Computed values

crystal & system & functional & remark & result \\
\hline
3C-carborundum & vacancy-mediated B diffusion on the C sublattice, q = +1 & RPA+ on HSE06's orbitals & this method missed its lab check & migration barrier (in all three dimensions) 5.57 eV \\
monoclinic zirconium(IV) oxide & Ni$_\text{i}$ migration, q = 0 & r²SCAN & this method missed its lab check & migration barrier (within the (1 0 0) plane) 1.69 eV \\
zinc-blende ZnS & Ge$_\text{i}$ migration, q = +2 & r²SCAN & The lowest form's or the saddle's largest moves, in the smaller cell and then in HSE06, add up to over 0.8 Å, so HSE06's value is less sure & migration barrier (in all three dimensions) 0.45 eV \\